With r2SCAN+rVV10, we obtain for a triclinic C10H14CdN4O4(011) slab in P-1 (H-terminated, with H (out of NH2), C, C (out of CN), C, H, N (out of CN), NH (out of NH2), H and C beneath) a directionally averaged tensile surface stress of 0.1 N/m.

Calculations on the (10-1) surface of CaFeO3 in P21/c (ending in 2 O over O) with DFT (r2SCAN) yield a directionally averaged tensile surface stress of 1.9 N/m.

With DFT (r2SCAN), we obtain for the (100) surface of Zr2Ga in I4/mcm (ending in Zr over Ga) a directionally averaged tensile surface stress of -0.3 N/m.

Calculations on a cubic In3GaP4(210) slab in P-43m (terminated by half a layer of InGa, with P beneath) with DFT (r2SCAN) yield a directionally averaged tensile surface stress of 0.8 N/m.